| Crystal | Space group | Case | Method | Remark | Result |
|---|---|---|---|---|---|
| Sr2B2O5 (distrontium diborate) | P2_1/c | (211) facet, top layer 2 O, then 2 O and Sr2B2O2 | r²SCAN | - | occupied surface-state level above the bulk VBM 0.39 eV; unoccupied surface-state depth (E_c − E_ss) 0.22 eV; mean of the two principal surface stresses (tension positive) 0.4 N/m |
| CoV2O10P2 | P2_1/c | (001) facet, top layer O (out of O2P), then O, V, O, OP (out of O2P) and O | r²SCAN+U | - | occupied surface-state level above the bulk VBM 0.88 eV; mean of the two principal surface stresses (tension positive) 1.1 N/m |
| NaCl-type sodium bromide | - | (110) facet, top layer NaBr, then NaBr | r²SCAN+rVV10 | - | occupied surface-state level above the bulk VBM 0.43 eV; unoccupied surface-state depth (E_c − E_ss) 0.14 eV; mean of the two principal surface stresses (tension positive) 0.2 N/m |
| Tb3WO9B | P6_3 | (11-20) facet, top layer Tb, then TbO2 | r²SCAN | 4f levels left out | occupied surface-state level above the bulk VBM 0.17 eV; mean of the two principal surface stresses (tension positive) -0.1 N/m |
| wurtzite magnesium telluride | - | (10-10) facet, top layer MgTe, then MgTe | r²SCAN+rVV10 | - | occupied surface-state level above the bulk VBM 0.14 eV; mean of the two principal surface stresses (tension positive) 0.1 N/m |
| Y3CuSiS7 | P63 | (11-20) surface, ending in Y over YS | r²SCAN | - | occupied surface-state level above the bulk VBM 0.56 eV; unoccupied surface-state depth (E_c − E_ss) 0.19 eV; mean of the two principal surface stresses (tension positive) 0.3 N/m |
| CaGeF6 | R-3 | (01-12) facet, top layer F, then 2 F | r²SCAN | - | occupied surface-state level above the bulk VBM 0.62 eV; mean of the two principal surface stresses (tension positive) 0.2 N/m |
| ZrBaSi2O7 | P2_1/c | (010) facet, top layer Zr, then Ba | r²SCAN | - | occupied surface-state level above the bulk VBM 0.54 eV; unoccupied surface-state depth (E_c − E_ss) 1.83 eV; mean of the two principal surface stresses (tension positive) 0.5 N/m |
| Zr2Ca3O7 | Cmcm | (311) facet, top layer a half layer of O, then 2 Ca, a half layer of O and O | r²SCAN | - | occupied surface-state level above the bulk VBM 0.18 eV; mean of the two principal surface stresses (tension positive) 0.6 N/m |
| K3CO3F | R-3c | (0001) facet, top layer a half layer of F, then K3CO3 | r²SCAN | - | occupied surface-state level above the bulk VBM 0.11 eV; unoccupied surface-state depth (E_c − E_ss) 0.76 eV; mean of the two principal surface stresses (tension positive) 0.1 N/m |
| wolframite InTaO4 | P2/c | (001) surface, ending in O over O and InTa | r²SCAN | - | occupied surface-state level above the bulk VBM 0.60 eV; unoccupied surface-state depth (E_c − E_ss) 0.33 eV; mean of the two principal surface stresses (tension positive) 1.3 N/m |